First-principles data

Formula  Functional  Remark  Result
fcc Pd (111)/monoclinic HgCdO2 (11-1), lattice match 2  r2SCAN+rVV10  this method failed a lab check: work of separation  separation work 1.55 J/m2
hexagonal LaGa2 (10-11)/tetragonal ScPO4 (100)  r2SCAN+rVV10  this method failed a lab check: work of separation  separation work 1.11 J/m2
I4/mmm CaO2(001) on F-43m BN(100)  r2SCAN+rVV10  -  separation work 3.14 J/m2; shortest distance across the interface 1.28 Å; interfacial dipole energy 0.337 eV
tetragonal InGaP2 (100) [zincblende (110)]/trigonal HfS2 (0001)  r2SCAN+rVV10  -  separation work 0.24 J/m2; shortest distance across the interface 3.16 Å; interfacial dipole energy -0.25 eV
R-3 CrI3(0001) on Fm-3m Rb2Te(111)  r2SCAN+rVV10  -  separation work 0.22 J/m2; shortest distance across the interface 3.57 Å; interfacial dipole energy 1.64 eV
P42/nmc ZrO2(100) on F-43m InP(110)  r2SCAN+rVV10  -  separation work 0.698 J/m2; shortest distance across the interface 2.03 Å; interfacial dipole energy -2.03 eV
P63/mmc MoS2(0001) on I4/mcm SrS2(112)  r2SCAN+rVV10  -  separation work 0.425 J/m2; shortest distance across the interface 2.97 Å; interfacial dipole energy 0.750 eV
hexagonal Re (0001)/cubic LaRu2 (111)  r2SCAN+rVV10  -  separation work 3.17 J/m2; shortest distance across the interface 2.54 Å; contact potential across the interface 2.39 eV
rhombohedral Ti5Al2C3 (0001)/orthorhombic ScAlN2 (010) [wurtzite (10-10)]  r2SCAN+rVV10  this method failed a lab check: work of separation  separation work 2.32 J/m2
δ-Ni2Si (100)/orthorhombic GeSe (100)  r2SCAN+rVV10  this method failed a lab check: work of separation  separation work 1.83 J/m2
orthorhombic Rb2PtS2 (011)/monoclinic CaGa4O7 (110)  r2SCAN+rVV10  -  separation work 0.72 J/m2; shortest distance across the interface 2.29 Å; interfacial dipole energy -1.19 eV
cubic Ir (100)/rhombohedral Al6Ge5 (11-20)  r2SCAN+rVV10  this method failed a lab check: work of separation  separation work 5.44 J/m2